Computed values

1. orthorhombic intermetallic Sr2Pt2Al [Fdd2]: r2SCAN meta-GGA interband ε2 (0.5 eV) 72, interband ε2 (0.75 eV) 43, interband ε2 (1 eV) 40, interband ε2 (1.25 eV) 29, interband ε2 (1.5 eV) 20, interband ε2 (2 eV) 12
2. cubic calcium cobalt phosphide (Ca3Co4P4) [I-43m]: r2SCAN meta-GGA interband ε2 (3 eV) 9.0, interband ε2 (5 eV) 7.2
3. tetragonal intermetallic SrCuIn5 [P4/mmm]: r2SCAN meta-GGA interband ε2 (3 eV) 8.3, interband ε2 (5 eV) 3.8
4. orthorhombic scandium nickel silicide (ScNiSi) [Pnma]: r2SCAN meta-GGA interband ε2 (3 eV) 13, interband ε2 (5 eV) 8.8